Computed values

With DFT-r2SCAN, we obtain for Ni5 P2 in Ibam a (ρλ)_max (worst transport axis) of 16.7 ×10⁻¹⁶ Ω m².

With DFT-r2SCAN, we obtain for Ga1 Mg7 in P-6m2 a (ρλ)_max (worst transport axis) of 13.6 ×10⁻¹⁶ Ω m².

Calculations on Ag1 Pt1 Se4 in Imma with r2SCAN+rVV10 yield a (ρλ)_max (worst transport axis) of 294 ×10⁻¹⁶ Ω m².

Calculations on Bi1 Ca8 In2 in C2/m with DFT-r2SCAN yield a (ρλ)_max (worst transport axis) of 48.1 ×10⁻¹⁶ Ω m² and a current spin polarization of 41 %.

Calculations on Ba1 Pd1 Si3 Sr1 in Fmmm with DFT-r2SCAN yield a (ρλ)_max (worst transport axis) of 69.2 ×10⁻¹⁶ Ω m².

Calculations on As1 Pd1 in Pnma with DFT-r2SCAN yield a (ρλ)_max (worst transport axis) of 12.1 ×10⁻¹⁶ Ω m².

Calculations on BaAu6Ge2 in P4/mmm with DFT-r2SCAN yield a (ρλ)_max (worst transport axis) of 16.9 ×10⁻¹⁶ Ω m².

Calculations on Bi1 Ca1 Ga2 in P4/mmm with DFT-r2SCAN yield a (ρλ)_max (worst transport axis) of 11.8 ×10⁻¹⁶ Ω m².

With DFT-r2SCAN, we obtain for Mg3 Pt1 Sn1 in C2/m a (ρλ)_max (worst transport axis) of 29.1 ×10⁻¹⁶ Ω m².

Calculations on Ga1 Ni15 Si4 in P4/mmm with DFT-r2SCAN yield a (ρλ)_max (worst transport axis) of 38.6 ×10⁻¹⁶ Ω m² and a current spin polarization of 15 %.

Calculations on Al1 Ca2 Zn3 in Cm with DFT-r2SCAN yield a (ρλ)_max (worst transport axis) of 29.1 ×10⁻¹⁶ Ω m².

Calculations on La1 O6 Rh1 Sr2 in P2<sub>1</sub>/c with DFT-r2SCAN yield a (ρλ)_max (worst transport axis) of 82.8 ×10⁻¹⁶ Ω m² and a current spin polarization of -100 %.

With DFT-r2SCAN, we obtain for Mg2PdGa2 in C2/m a (ρλ)_max (worst transport axis) of 18.9 ×10⁻¹⁶ Ω m².

Calculations on Ba2 Bi3 O2 Sr4 in I4/mmm with r2SCAN+rVV10 yield a (ρλ)_max (worst transport axis) of 287 ×10⁻¹⁶ Ω m².

Calculations on Mn1 Ni1 Te4 in P2/m with r2SCAN+rVV10 yield a (ρλ)_max (worst transport axis) of 20.6 ×10⁻¹⁶ Ω m² and a current spin polarization of 57 %.

With DFT-r2SCAN, we obtain for Ag1 Ba2 Ga1 Rh1 in P4/nmm a (ρλ)_max (worst transport axis) of 65.1 ×10⁻¹⁶ Ω m².